Calculated properties

With rVV10, we obtain for C24H18N6 (P-1) a conventional cell volume (Z = 1) of 467.0 Å³.

With PBEsol, we obtain for Ba2ZrSnO6 (P4/mmm) a conventional cell volume of 143.3 Å³, a number of formula units Z of 1 and a volume per atom of 14.33 Å³.

Calculations on InGaAsSb (P4/mmm, tetragonal) with OFR2 yield a conventional cell volume of 92.31 Å³ and a number of atoms in the cell of 4.

With r2SCAN+rVV10, we obtain for C<sub>11</sub>H<sub>15</sub>AgCl<sub>2</sub>N<sub>2</sub>O<sub>6</sub>S (P2<sub>1</sub>, monoclinic) a conventional cell volume (76 atoms) of 783.6 Å³ and a volume per atom of 10.31 Å³.

With r2SCAN, we obtain for PbPtSe (P2<sub>1</sub>3, cubic) a conventional cell volume (12 atoms) of 266.3 Å³ and a volume per atom of 22.19 Å³.

Calculations on LiNbO3-type manganese metatitanate with rigid-ion Morse (force field) yield a conventional cell volume (hexagonal axes, Z = 6) of 322.6 Å³.

With PBEsol, we obtain for beta-ruthenium tetraphosphide a conventional cell volume (15 atoms) of 229.8 Å³.

Calculations on PbAsO<sub>3</sub>Br (R-3, rhombohedral) with HSE06+D3 yield a conventional cell volume (hexagonal axes) of 632.5 Å³ and a number of formula units Z of 6.

Calculations on CoPb3Bi (P42/mnm) with PBE yield a conventional cell volume of 538.2 Å³, a number of atoms in the cell of 20 and a volume per atom of 26.91 Å³.

Calculations on TiMo<sub>6</sub> (Fmmm, orthorhombic) with PBEsol yield a conventional cell volume (Z = 4) of 429.6 Å³.

Calculations on BaHf<sub>2</sub>As<sub>2</sub> (I4/mmm, tetragonal) with optB86b-vdW yield a conventional cell volume (Z = 2) of 252.3 Å³.

With LDA, we obtain for TlCuO (Pmmm, orthorhombic) a conventional cell volume of 52.66 Å³ and a number of formula units Z of 1.

With PBEsol, we obtain for Ba<sub>4</sub>Nb<sub>25</sub>O<sub>40</sub> (P2/m, monoclinic) a conventional cell volume (Z = 1) of 883.9 Å³.

With r2SCAN+U, we obtain for GaCrVF<sub>6</sub> (R3, rhombohedral) a conventional cell volume (hexagonal axes) of 379.9 Å³ and a number of atoms in the cell of 27.

Calculations on Ba3RaF8 (Pm-3m) with HSE06 yield a conventional cell volume of 244.8 Å³ and a number of formula units Z of 1.

With MACE-MPA-0 (machine-learned potential), we obtain for In4Al3Sb7 (R3m) a conventional cell volume (hexagonal axes, 42 atoms) of 1401 Å³.

Calculations on GeSi<sub>3</sub> (P-4m2, tetragonal) with WC yield a conventional cell volume (4 atoms) of 82.96 Å³.

With r2SCAN+rVV10, we obtain for Ru<sub>3</sub>P<sub>4</sub> (Pbam, orthorhombic) a conventional cell volume of 203.7 Å³ and a number of atoms in the cell of 14.

Calculations on ScIrAl<sub>2</sub> (Fm-3m, cubic) with r2SCAN+rVV10 yield a conventional cell volume (16 atoms) of 243.7 Å³.

With rev-vdW-DF2, we obtain for MgAl<sub>2</sub>HfO<sub>6</sub> (P-3m1, trigonal) a conventional cell volume of 112.4 Å³, a number of formula units Z of 1 and a volume per atom of 11.24 Å³.

With GFN1-xTB (tight binding), we obtain for Ge (P43212) a conventional cell volume (12 atoms) of 268.6 Å³.

With PET-OMAD-S (machine-learned potential), we obtain for As<sub>2</sub>GaN<sub>3</sub> (P3m1, trigonal) a conventional cell volume of 97.64 Å³ and a number of atoms in the cell of 6.

With MACE-MPA-0 (machine-learned potential), we obtain for RuC2 (Immm) a conventional cell volume (Z = 2) of 56.92 Å³ and a volume per atom of 9.487 Å³.

With LDA, we obtain for Sr<sub>2</sub>ZnO<sub>3</sub> (Immm, orthorhombic) a conventional cell volume of 170.7 Å³ and a number of formula units Z of 2.